Computed values

r2SCAN+D4 run on NbSe5 (space group Cmcm) finished: net magnetic moment = 0.00 μB/atom
r2SCAN+rVV10 run on LaSbSe (space group Pnma) finished: density = 6.57 g/cm³, cohesive energy = 4.88 eV/atom
r2SCAN+rVV10 run on PtSi(100)/Co₂FeAl(111) interface finished: work of separation = 4.70 J/m², shortest distance across = 2.26 Å, contact potential = 1.09 eV
r2SCAN+rVV10 with HSE06 band edges run on ML Sb₂Te₃/1T-TaSe₂ interface (remark: this method failed a lab check: a barrier's change between two contacts, against spectra) finished: electron barrier = 0.417 eV, hole barrier = 0.317 eV
r2SCAN+rVV10 with HSE06 band edges run on Cd₄TeSe₃ (space group R3m), tellurium-on-cadmium antisite, site 3a at 0 0 0.49 (remark: further charges may be stable) finished: unpaired electrons (charge +1) = 1, unpaired electrons (charge 0) = 0.00
r2SCAN+DMFT at 600 K with a fixed double counting, paramagnetic run on VCr₂C (space group Cmcm) finished: paramagnet's gap by DMFT = 0.0 eV, mass enhancement by DMFT = 1.23, electronic heat capacity coefficient γ by DMFT, per formula unit = 8.2 mJ/(mol K²), largest instantaneous local moment along one axis by DMFT = 1.86 μB, paramagnet's largest lasting local moment along one axis by DMFT = 0.12 μB
DFT-PBEsol run on Ta₄Nb₂Mo (space group Cmmm) finished: calculated band gap = 0.00 eV
DFT-r2SCAN run on iron diantimonide (space group I4/mcm) finished: plasma frequency = 5.16 eV, rms Fermi velocity = 6.75 ×10⁵ m/s, resistivity times mean free path = 14.3 ×10⁻¹⁶ Ω m², lowest plasma frequency = 4.92 eV, highest plasma frequency = 5.61 eV, resistivity times mean free path along best axis = 12.8 ×10⁻¹⁶ Ω m²
DFT-r2SCAN run on AlB₂N₃ (space group Imm2) finished: lattice constant a = 2.724 Å, lattice constant b = 8.176 Å, lattice constant c = 3.914 Å, density = 3.452 g/cm³, mean distance to the nearest neighbour = 1.615 Å, shortest distance from B to its first shell of neighbours = 1.572 Å
r2SCAN+rVV10 run on Im-3m Cs(100) on Fm-3m LaP(100) finished: shortest distance across = 3.77 Å, interface dipole = -1.38 eV
DFT-r2SCAN run on V₆CrCo (space group Pm-3) finished: colour CIELAB (L*) = 85, colour CIELAB (a*) = 1, colour CIELAB (b*) = 3, colour CIELAB (C*) = 3
MACE-MPA-0 (machine-learned potential) run on WAu₂ (space group P6/mmm) finished: bulk modulus = 215 GPa
DFT-r2SCAN run on MgNiGa₂ (space group Cmcm) finished: bulk modulus = 95 GPa
r2SCAN shifted to the HSE06 gap run on Ba₂CaWN₄ (space group Fddd) finished: refractive index at long wavelengths = 2.38, electronic permittivity = 5.67, refractive index at 589 nm = 2.52, birefringence at long wavelengths = 0.068, birefringence at 589 nm = 0.101, Abbe number = 12
r2SCAN+rVV10 run on La4N3 (space group R-3m) finished: formation energy = -1.39 eV/atom
DFT-r2SCAN run on LiAuH2 (space group R-3m), -3% uniaxial strain along [11-20], other dimensions held finished: lowest optical phonon at the zone centre (negative if imaginary) = 226.0 cm⁻¹